{"formula": "β-MoTe2", "case": "for T = 600 K", "xc": "r²SCAN+rVV10", "remark": "metallic, and in good metals electrons carry most of the heat; the lattice part leaves out scattering by electrons, so may be too high", "phonon thermal conductivity (κph) [W/mK]": 3.8, "lattice contribution to thermal conductivity in the isotopically pure limit [W/mK]": 3.8, "phonon thermal conductivity for a grain size of 100 nm [W/mK]": 2.7, "lattice thermal diffusivity (D_lat) [mm²/s]": 2.4, "constant-volume heat capacity [MJ/(m³ K)]": 1.57, "specific-heat-weighted anharmonic phonon linewidth in percent of frequency": 2.1}
{"formula": "orthorhombic Sc3AlO6", "sg": "Cmc21", "case": "for T = 300 K", "xc": "r2SCAN meta-GGA", "phonon thermal conductivity (κph) [W/mK]": 4.6, "lattice contribution to thermal conductivity in the isotopically pure limit [W/mK]": 4.6, "phonon thermal conductivity for a grain size of 100 nm [W/mK]": 3.7, "lattice thermal diffusivity (D_lat) [mm²/s]": 1.7, "constant-volume heat capacity [MJ/(m³ K)]": 2.77, "specific-heat-weighted anharmonic phonon linewidth in percent of frequency": 2.3}
{"formula": "orthorhombic Cu2MgF6", "sg": "Pnnm", "case": "for T = 300 K", "xc": "r2SCAN meta-GGA", "phonon thermal conductivity (κph) [W/mK]": 4.5, "lattice contribution to thermal conductivity in the isotopically pure limit [W/mK]": 4.6, "phonon thermal conductivity for a grain size of 100 nm [W/mK]": 3.5, "lattice thermal diffusivity (D_lat) [mm²/s]": 1.5, "constant-volume heat capacity [MJ/(m³ K)]": 2.94, "specific-heat-weighted anharmonic phonon linewidth in percent of frequency": 3.1}
{"formula": "orthorhombic K2LiInAs2", "sg": "Cmce", "case": "for T = 300 K", "xc": "r²SCAN+rVV10", "κ_lat (a axis) [W/mK]": 2.4, "lattice thermal conductivity along [010] [W/mK]": 1.1, "κL,c [W/mK]": 2.4}
{"formula": "monoclinic CeEr3S6", "sg": "P21/m", "case": "for T = 600 K", "xc": "r2SCAN meta-GGA", "phonon thermal conductivity (κph) [W/mK]": 1.8, "lattice contribution to thermal conductivity in the isotopically pure limit [W/mK]": 1.8, "phonon thermal conductivity for a grain size of 100 nm [W/mK]": 1.4, "lattice thermal diffusivity (D_lat) [mm²/s]": 1.0, "constant-volume heat capacity [MJ/(m³ K)]": 1.75, "specific-heat-weighted anharmonic phonon linewidth in percent of frequency": 3.7}
{"formula": "rhombohedral Mn2ScInO6", "sg": "R3", "case": "for T = 600 K", "xc": "r²SCAN+U", "κ_lat (a axis) [W/mK]": 4.0, "lattice thermal conductivity along [010] [W/mK]": 4.0, "κL,c [W/mK]": 4.0}
{"formula": "triclinic TeSe", "sg": "P1", "case": "for T = 300 K", "xc": "r²SCAN+rVV10", "phonon thermal conductivity (κph) [W/mK]": 1.6, "lattice contribution to thermal conductivity in the isotopically pure limit [W/mK]": 1.6, "phonon thermal conductivity for a grain size of 100 nm [W/mK]": 1.2, "lattice thermal diffusivity (D_lat) [mm²/s]": 1.2, "constant-volume heat capacity [MJ/(m³ K)]": 1.34, "specific-heat-weighted anharmonic phonon linewidth in percent of frequency": 2.4}
{"formula": "orthorhombic Nb3B4", "sg": "Immm", "case": "for T = 600 K", "xc": "r2SCAN meta-GGA", "remark": "metallic, and in good metals electrons carry most of the heat; by r2SCAN, their part is 74 W/(m K) at 300 K; the lattice part leaves out scattering by electrons, so may be too high", "κ_lat (a axis) [W/mK]": 39, "lattice thermal conductivity along [010] [W/mK]": 36, "κL,c [W/mK]": 23}